First-principles data

With r²SCAN+rVV10, we obtain for RbSeO2F (Pnma) a cell volume V of 357.4 Å³ and a number of formula units Z of 4.
With SevenNet-0 (machine-learned potential), we obtain for Ba2Si3Ge (C222_1) a volume of the unit cell of 648.1 Å³, a number of formula units Z of 4 and a volume per atom of 27.00 Å³.
Calculations on rutile tin(IV) oxide (P4_2/mnm) with optB86b-vdW yield a volume of the conventional unit cell of 74.25 Å³ and a number of formula units Z of 2.
Calculations on Ba2Ag(PO4)2 (C2/m) with DFT (r2SCAN) yield a volume of the unit cell (26 atoms) of 433.9 Å³.
With DFT (r2SCAN), we obtain for Mg2Ni9O13 (Cm) a volume of the unit cell of 436.3 Å³ and a number of formula units Z of 2.
With DFT (r2SCAN), we obtain for Ra7Th(BO3)6 (R-3) a unit cell volume (hexagonal axes, Z = 3) of 1613 Å³ and a volume per atom of 16.80 Å³.
With hybrid DFT (HSE06), we obtain for Y2IrNi3 (R-3m) a cell volume V (hexagonal axes) of 283.5 Å³ and a number of atoms in the cell of 18.
With DFT-PBEsol, we obtain for Al2NAs (P-4m2) a volume of the unit cell of 62.24 Å³ and a number of formula units Z of 1.